Calculated properties

Sc3Ag2Au (space group P4/mmm) by r2SCAN meta-GGA -> PDOS(EF) of scandium 3d orbitals per eV per atom of Sc 0.83, PDOS(EF) of silver 4d orbitals per eV per atom of Ag 0.063, PDOS(EF) of gold 5d orbitals per eV per atom of Au 0.085
orthorhombic Cr2FeIrO8 (space group No. 65) by r²SCAN+U -> PDOS(EF) of iron 3d orbitals per eV per atom of Fe 0.16, PDOS(EF) of chromium 3d orbitals per eV per atom of Cr 0.50, PDOS(EF) of iridium 5d orbitals per eV per atom of Ir 1.32, PDOS(EF) of oxygen 2p orbitals per eV per atom of O 0.32
orthorhombic In8Sn3Sr3 (space group No. 71) by r2SCAN meta-GGA -> PDOS(EF) of strontium 4d orbitals per eV per atom of Sr 0.27, PDOS(EF) of indium 5s orbitals per eV per atom of In 0.061, PDOS(EF) of indium 5p orbitals per eV per atom of In 0.26, PDOS(EF) of tin 5s orbitals per eV per atom of Sn 0.078, PDOS(EF) of tin 5p orbitals per eV per atom of Sn 0.32
tetragonal Ge3Pt4SbY2 (space group No. 115) by r2SCAN meta-GGA -> PDOS(EF) of yttrium 4d orbitals per eV per atom of Y 0.59, PDOS(EF) of platinum 5d orbitals per eV per atom of Pt 0.53, PDOS(EF) of germanium 4s orbitals per eV per atom of Ge 0.052, PDOS(EF) of germanium 4p orbitals per eV per atom of Ge 0.42, PDOS(EF) of antimony 5s orbitals per eV per atom of Sb 0.051, PDOS(EF) of antimony 5p orbitals per eV per atom of Sb 0.30
ZrV2Al4 (space group I4/mmm) by r2SCAN meta-GGA -> PDOS(EF) of zirconium 4d orbitals per eV per atom of Zr 0.75, PDOS(EF) of vanadium 3d orbitals per eV per atom of V 0.31, PDOS(EF) of aluminum 3p orbitals per eV per atom of Al 0.077
monoclinic AsNi5 (space group No. 12) by r2SCAN meta-GGA -> PDOS(EF) of nickel 3d orbitals per eV per atom of Ni 1.08, PDOS(EF) of arsenic 4s orbitals per eV per atom of As 0.060, PDOS(EF) of arsenic 4p orbitals per eV per atom of As 0.25
Zr2Ag (space group Cmcm) by r2SCAN meta-GGA -> PDOS(EF) of zirconium 4d orbitals per eV per atom of Zr 1.31, PDOS(EF) of silver 4d orbitals per eV per atom of Ag 0.077
monoclinic ordered Sc3Te0.5Se1.5 (space group No. 11) by r2SCAN meta-GGA -> PDOS(EF) of scandium 3d orbitals per eV per atom of Sc 0.67, PDOS(EF) of tellurium 5s orbitals per eV per atom of Te 0.006, PDOS(EF) of tellurium 5p orbitals per eV per atom of Te 0.039, PDOS(EF) of selenium 4p orbitals per eV per atom of Se 0.040
tetragonal AgInPt2 (space group No. 123) by r2SCAN meta-GGA -> PDOS(EF) of platinum 5d orbitals per eV per atom of Pt 0.23, PDOS(EF) of silver 4d orbitals per eV per atom of Ag 0.060, PDOS(EF) of indium 5s orbitals per eV per atom of In 0.094, PDOS(EF) of indium 5p orbitals per eV per atom of In 0.21
YMgPt4Ga2 (space group R-3m) by r2SCAN meta-GGA -> PDOS(EF) of yttrium 4d orbitals per eV per atom of Y 0.73, PDOS(EF) of platinum 5d orbitals per eV per atom of Pt 0.23, PDOS(EF) of gallium 4s orbitals per eV per atom of Ga 0.066, PDOS(EF) of gallium 4p orbitals per eV per atom of Ga 0.40
orthorhombic Hf6Ir5Mo (space group No. 65) by r2SCAN meta-GGA -> PDOS(EF) of hafnium 5d orbitals per eV per atom of Hf 0.40, PDOS(EF) of molybdenum 4d orbitals per eV per atom of Mo 0.19, PDOS(EF) of iridium 5d orbitals per eV per atom of Ir 0.50
monoclinic Bi2Ga2In3 (space group No. 12) by r²SCAN+rVV10 -> PDOS(EF) of indium 5s orbitals per eV per atom of In 0.14, PDOS(EF) of indium 5p orbitals per eV per atom of In 0.26, PDOS(EF) of gallium 4s orbitals per eV per atom of Ga 0.093, PDOS(EF) of gallium 4p orbitals per eV per atom of Ga 0.28, PDOS(EF) of bismuth 6s orbitals per eV per atom of Bi 0.051, PDOS(EF) of bismuth 6p orbitals per eV per atom of Bi 0.39
Y3Pd2Al4 (space group C2/m) by r2SCAN meta-GGA -> PDOS(EF) of yttrium 4d orbitals per eV per atom of Y 0.51, PDOS(EF) of palladium 4d orbitals per eV per atom of Pd 0.12, PDOS(EF) of aluminum 3p orbitals per eV per atom of Al 0.30
La6Rh2O (space group P21/c) by r2SCAN meta-GGA -> PDOS(EF) of lanthanum 5d orbitals per eV per atom of La 0.86, PDOS(EF) of lanthanum 4f orbitals per eV per atom of La 0.080, PDOS(EF) of rhodium 4d orbitals per eV per atom of Rh 0.25, PDOS(EF) of oxygen 2p orbitals per eV per atom of O 0.054
tetragonal Bi5GaLa8 (space group No. 82) by r²SCAN+rVV10 -> PDOS(EF) of lanthanum 5d orbitals per eV per atom of La 1.00, PDOS(EF) of lanthanum 4f orbitals per eV per atom of La 0.095, PDOS(EF) of gallium 4s orbitals per eV per atom of Ga 0.008, PDOS(EF) of gallium 4p orbitals per eV per atom of Ga 0.23, PDOS(EF) of bismuth 6s orbitals per eV per atom of Bi 0.008, PDOS(EF) of bismuth 6p orbitals per eV per atom of Bi 0.12
D019 Ir3Mo by r2SCAN meta-GGA -> PDOS(EF) of molybdenum 4d orbitals per eV per atom of Mo 0.64, PDOS(EF) of iridium 5d orbitals per eV per atom of Ir 0.45
CeNiC2 (space group Amm2) by r2SCAN meta-GGA -> PDOS(EF) of cerium 5d orbitals per eV per atom of Ce 0.62, PDOS(EF) of cerium 4f orbitals per eV per atom of Ce 0.50, PDOS(EF) of nickel 3d orbitals per eV per atom of Ni 0.35, PDOS(EF) of carbon 2p orbitals per eV per atom of C 0.12
cubic Co4IrNb (space group No. 216) by r2SCAN meta-GGA -> PDOS(EF) of niobium 4d orbitals per eV per atom of Nb 0.59, PDOS(EF) of cobalt 3d orbitals per eV per atom of Co 0.89, PDOS(EF) of iridium 5d orbitals per eV per atom of Ir 0.37
orthorhombic Al9Ti2Y3 (space group No. 71) by r2SCAN meta-GGA -> PDOS(EF) of yttrium 4d orbitals per eV per atom of Y 0.50, PDOS(EF) of titanium 3d orbitals per eV per atom of Ti 0.85, PDOS(EF) of aluminum 3p orbitals per eV per atom of Al 0.17
cubic InRhRuTa (space group No. 216) by r2SCAN meta-GGA -> PDOS(EF) of tantalum 5d orbitals per eV per atom of Ta 0.49, PDOS(EF) of ruthenium 4d orbitals per eV per atom of Ru 0.62, PDOS(EF) of rhodium 4d orbitals per eV per atom of Rh 0.57, PDOS(EF) of indium 5s orbitals per eV per atom of In 0.015, PDOS(EF) of indium 5p orbitals per eV per atom of In 0.20
rhombohedral La2Mg16Zn (space group No. 160) by r2SCAN meta-GGA -> PDOS(EF) of lanthanum 5d orbitals per eV per atom of La 1.18, PDOS(EF) of lanthanum 4f orbitals per eV per atom of La 0.097, PDOS(EF) of zinc 3d orbitals per eV per atom of Zn 0.003
trigonal AsO6PtZn (space group No. 163) by r2SCAN meta-GGA -> PDOS(EF) of zinc 3d orbitals per eV per atom of Zn 0.035, PDOS(EF) of platinum 5d orbitals per eV per atom of Pt 0.87, PDOS(EF) of arsenic 4s orbitals per eV per atom of As 0.009, PDOS(EF) of arsenic 4p orbitals per eV per atom of As 0.019, PDOS(EF) of oxygen 2p orbitals per eV per atom of O 0.37
LaCoIr2Ga4 (space group R-3m) by r2SCAN meta-GGA -> PDOS(EF) of lanthanum 5d orbitals per eV per atom of La 0.75, PDOS(EF) of lanthanum 4f orbitals per eV per atom of La 0.099, PDOS(EF) of cobalt 3d orbitals per eV per atom of Co 0.72, PDOS(EF) of iridium 5d orbitals per eV per atom of Ir 0.45, PDOS(EF) of gallium 4s orbitals per eV per atom of Ga 0.019, PDOS(EF) of gallium 4p orbitals per eV per atom of Ga 0.24
monoclinic Ga4Sr3Zn7 (space group No. 12) by r2SCAN meta-GGA -> PDOS(EF) of strontium 4d orbitals per eV per atom of Sr 0.49, PDOS(EF) of zinc 3d orbitals per eV per atom of Zn 0.009, PDOS(EF) of gallium 4s orbitals per eV per atom of Ga 0.034, PDOS(EF) of gallium 4p orbitals per eV per atom of Ga 0.48